Computed values

InGaAs₂ (100) [P4̄m2] [zincblende (110)] with a K₂Pt (110) [Fm3̄m] overlayer was studied in r²SCAN+rVV10 with HSE06 band edges, where its barrier height for holes going from K₂Pt to InGaAs₂ equals -0.99 eV and its barrier height for electrons going from InGaAs₂ to K₂Pt equals 0.28 eV.
CdSe (0001)A [P6₃mc] with a SrCaSn (001) [Pnma] overlayer was studied in r²SCAN+rVV10 with HSE06 band edges, where its barrier height for holes going from SrCaSn to CdSe equals 1.86 eV and its barrier height for electrons going from CdSe to SrCaSn equals 1.02 eV.
Within r²SCAN+rVV10 with HSE06 band edges, LaAlO₃ (110) [Pm3̄m] with a GeSb₂Te₄ (0001) [R3̄m] overlayer is found to have a barrier height for holes going from GeSb₂Te₄ to LaAlO₃ of 2.57 eV.
AlNbO₄ (001) [C2/m] with a MoS₂ (0001) [R3m] overlayer was studied in r²SCAN+rVV10 with HSE06 band edges, where its barrier height for holes going from MoS₂ to AlNbO₄ equals 2.57 eV and its barrier height for electrons going from AlNbO₄ to MoS₂ equals -1.14 eV.
Within r²SCAN+rVV10 with HSE06 band edges, AlN (112̄0) [P6₃mc] with a BeSe (110) [F4̄3m] overlayer is found to have a barrier height for holes going from BeSe to AlN of 1.86 eV and a barrier height for electrons going from AlN to BeSe of -0.449 eV.
Al₂O₃ (100) [C2/m] with a MgGeP₂ (001) [I4̄2d] overlayer was studied in r²SCAN+rVV10 with HSE06 band edges, where its barrier height for holes going from MgGeP₂ to Al₂O₃ equals 2.77 eV and its barrier height for electrons going from Al₂O₃ to MgGeP₂ equals -1.78 eV.
Within r²SCAN+rVV10 with HSE06 band edges, P21/m In6S7(001) on Fd-3m C(111) is found to have a barrier height for holes going from In₆S₇ to C of 1.54 eV and a barrier height for electrons going from C to In₆S₇ of -3.06 eV.
Within r²SCAN+rVV10 with HSE06 band edges, I-42d AgAlTe2(101) on R-3m Ca2PI(0001) is found to have a barrier height for holes going from AgAlTe₂ to Ca₂PI of 0.332 eV and a barrier height for electrons going from Ca₂PI to AgAlTe₂ of -0.0305 eV.
C (111) [Fd3̄m] with a Ga₂O₃ (100) [C2/m] overlayer was studied in r²SCAN+rVV10 with HSE06 band edges, where its barrier height for holes going from Ga₂O₃ to C equals -2.30 eV and its barrier height for electrons going from C to Ga₂O₃ equals -3.43 eV. When C on Ga2O3 (β) is measured, the Schottky barrier for electrons is 1.5 eV (single crystal, (-201) face, graphitic carbon contact, after annealing at 595 K in N2, I-V).
CaCN₂ (112̄0) [R3̄m] with a CsAgO (110) [I4/m] overlayer was studied in r²SCAN+rVV10 with HSE06 band edges, where its barrier height for holes going from CsAgO to CaCN₂ equals -0.66 eV and its barrier height for electrons going from CaCN₂ to CsAgO equals -2.78 eV.
In₂S₃ (001) [I4₁/amd] with a Bi₂SiO₅ (100) [Cmc2₁] overlayer was studied in r²SCAN+rVV10 with HSE06 band edges, where its barrier height for holes going from Bi₂SiO₅ to In₂S₃ equals -0.90 eV.
Y₂Si₂O₇ (110) [C2/m] with an AlSb (110) [F4̄3m] overlayer was studied in r²SCAN+rVV10 with HSE06 band edges, where its barrier height for holes going from AlSb to Y₂Si₂O₇ equals 4.13 eV and its barrier height for electrons going from Y₂Si₂O₇ to AlSb equals -0.937 eV.